Simulation summary

| formula | symmetry | case | method | E_vac − EF [eV] |
|---|---|---|---|---|
| NiAs-type PtSn | P63/mmc | (10-10) surface | RPBE | 4.19 |